Cs3Sn4Cl12 (Im-3m)
functional: r2SCAN+rVV10
energy above the ground-state hull: 62 meV per atom
cohesive energy (E_coh): 3.27 eV per atom
total DOS at the Fermi energy: 0.12 per eV per atom
band-structure Sommerfeld coefficient γ_band: 5.5 mJ/(mol K²)
ρ: 3.38 g/cm^3
formation energy with SOC: -1.581 eV per atom

La4CuIn12 (Im-3m)
functional: DFT (r2SCAN)
energy above the ground-state hull: 22 meV per atom
cohesive energy (E_coh): 3.39 eV per atom
total DOS at the Fermi energy: 0.42 per eV per atom
band-structure Sommerfeld coefficient γ_band: 17.0 mJ/(mol K²)
ρ: 7.51 g/cm^3

intermetallic Co2PtPd8 (C2/m), on the lattice of Co2PtNi8
functional: PBEsol+DMFT
Sommerfeld coefficient γ: 112.6 mJ/(mol K²)

face-centered cubic Pd
functional: PBEsol+DMFT
Sommerfeld coefficient γ: 6.681 mJ/(mol K²)
experiment: Sommerfeld coefficient = 9.42 mJ/(mol K²) (low-temperature calorimetry)